Computed values

Compound, Space group, Functional, Result
intermetallic ScZrIrPt, #216, DFT-r2SCAN, mean Bader basin volume (Sc) 9.9 Å³; mean Bader basin volume (Zr) 12.8 Å³; mean Bader basin volume (Ir) 24.7 Å³; mean Bader basin volume (Pt) 23.7 Å³
Hf2ZnGa3, Cmmm, DFT-r2SCAN, mean Bader basin volume (Hf) 15.3 Å³; mean Bader basin volume (Zn) 16.1 Å³; mean Bader basin volume (Ga) 18.4 Å³
V2S9 (vanadium sulfide), #15, r2SCAN+rVV10, mean Bader basin volume (V) 8.5 Å³; mean Bader basin volume (S) 23.6 Å³
C9H13F6N2O2PRu, #1, r2SCAN+rVV10, mean Bader basin volume (N) 11.9 Å³; mean Bader basin volume (H) 5.1 Å³; mean Bader basin volume (Ru) 14.3 Å³; mean Bader basin volume (C) 9.1 Å³; mean Bader basin volume (P) 2.1 Å³; mean Bader basin volume (O) 16.4 Å³
EuIr2Ga8, Pbam, DFT-r2SCAN, mean Bader basin volume (Eu) 19.4 Å³; mean Bader basin volume (Ir) 21.5 Å³; mean Bader basin volume (Ga) 16.1 Å³
Nd7O5(SeO3)4Cl3, #2, DFT-r2SCAN, mean Bader basin volume (Nd) 16.7 Å³; mean Bader basin volume (Se) 15.5 Å³; mean Bader basin volume (Cl) 31.3 Å³; mean Bader basin volume (O) 14.3 Å³
La5CdSi2 (lanthanum cadmium silicide), #140, DFT-r2SCAN, mean Bader basin volume (La) 28.6 Å³; mean Bader basin volume (Cd) 41.5 Å³; mean Bader basin volume (Si) 29.7 Å³
TlY2PuO8, Cmmm, DFT-r2SCAN, mean Bader basin volume (Tl) 17.3 Å³; mean Bader basin volume (Y) 12.8 Å³; mean Bader basin volume (Pu) 12.9 Å³; mean Bader basin volume (O) 14.9 Å³